Computed values

| Compound | Space group | System | Theory | Remark | Result |
|---|---|---|---|---|---|
| MoS2 (molybdenum sulfide) | P6_3/mmc | F at the S position | DD-RSH-CAM | The perfect crystal gains by a distortion that a defect or a carrier set off in another calculation, so it is probably unstable at 0 K, and these numbers are for the undistorted form | (+/0) donor level above the valence band 0.62 eV; (+/0) donor level below the conduction band 1.21 eV |
| intermetallic LaInGa | P3m1 | - | DFT-r2SCAN | - | bulk modulus 61 GPa |